Calculated properties

crystal  space group  theory  ε_2 at 0.5 eV excluding the intraband (Drude) term  ε_2 at 0.75 eV excluding the intraband (Drude) term  ε_2 at 1 eV excluding the intraband (Drude) term  ε_2 at 1.25 eV excluding the intraband (Drude) term  ε_2 at 1.5 eV excluding the intraband (Drude) term  ε_2 at 2 eV excluding the intraband (Drude) term
Sc2Zr2Zn  I4/mmm  r2SCAN  104  62  43  30  22  14
MnVTiN  I4mm  r2SCAN  8.3  23  36  28  23  19
Cu2SrBa  P63mc  r2SCAN+rVV10  72  43  28  21  17  6.5
Cu4Y3Ge2Si2  Immm  r2SCAN  33  19  15  15  22  19